{"formula": "CrSnRuO6", "sg": "#102", "case": "at T = 300 K", "xc": "r2SCAN+U", "cutoff frequency for 50% of the phonon heat transport in 100 nm grains [cm-1]": 113, "cutoff frequency for 90% of the phonon heat transport in 100 nm grains [cm-1]": 254}
{"formula": "tetragonal PdO", "sg": "#131", "case": "at T = 300 K", "xc": "r2SCAN", "cutoff frequency for 50% of the phonon heat transport in 100 nm grains [cm-1]": 131, "cutoff frequency for 90% of the phonon heat transport in 100 nm grains [cm-1]": 237}
{"formula": "Ga2Te3", "sg": "#9", "case": "at T = 600 K", "xc": "r2SCAN+rVV10", "cutoff frequency for 50% of the phonon heat transport in 100 nm grains [cm-1]": 34, "cutoff frequency for 90% of the phonon heat transport in 100 nm grains [cm-1]": 72}
{"formula": "BaAl4O7", "sg": "#31", "case": "at T = 600 K", "xc": "r2SCAN", "cutoff frequency for 50% of the phonon heat transport in 100 nm grains [cm-1]": 280, "cutoff frequency for 90% of the phonon heat transport in 100 nm grains [cm-1]": 592}
{"formula": "BaAlSi5O2N7", "sg": "P1", "case": "at 600 K", "xc": "r2SCAN", "cutoff frequency for 50% of the phonon heat transport in 100 nm grains [cm-1]": 220, "cutoff frequency for 90% of the phonon heat transport in 100 nm grains [cm-1]": 539}
{"formula": "ThOTe", "sg": "#129", "case": "at T = 600 K", "xc": "r2SCAN+rVV10", "cutoff frequency for 50% of the phonon heat transport in 100 nm grains [cm-1]": 78, "cutoff frequency for 90% of the phonon heat transport in 100 nm grains [cm-1]": 300}
{"formula": "ZnGaAlTe4", "sg": "I-4", "case": "at 300 K", "xc": "r2SCAN+rVV10", "cutoff frequency for 50% of the phonon heat transport in 100 nm grains [cm-1]": 43, "cutoff frequency for 90% of the phonon heat transport in 100 nm grains [cm-1]": 77}
{"formula": "IrSbS", "sg": "Pca21", "case": "at 600 K", "xc": "r2SCAN", "cutoff frequency for 50% of the phonon heat transport in 100 nm grains [cm-1]": 81, "cutoff frequency for 90% of the phonon heat transport in 100 nm grains [cm-1]": 125}
{"formula": "ScAlCr2O6", "sg": "R3", "case": "at 600 K", "xc": "r2SCAN+U", "cutoff frequency for 50% of the phonon heat transport in 100 nm grains [cm-1]": 133, "cutoff frequency for 90% of the phonon heat transport in 100 nm grains [cm-1]": 311}
{"formula": "MnZr(AsO4)2", "sg": "#119", "case": "at T = 600 K", "xc": "r2SCAN+U", "cutoff frequency for 50% of the phonon heat transport in 100 nm grains [cm-1]": 90, "cutoff frequency for 90% of the phonon heat transport in 100 nm grains [cm-1]": 265}
{"formula": "La3AlVS7", "sg": "#173", "case": "at T = 300 K", "xc": "r2SCAN", "cutoff frequency for 50% of the phonon heat transport in 100 nm grains [cm-1]": 47, "cutoff frequency for 90% of the phonon heat transport in 100 nm grains [cm-1]": 141}
{"formula": "Ba3AlS4Br", "sg": "#62", "case": "at T = 600 K", "xc": "r2SCAN+rVV10", "cutoff frequency for 50% of the phonon heat transport in 100 nm grains [cm-1]": 35, "cutoff frequency for 90% of the phonon heat transport in 100 nm grains [cm-1]": 99}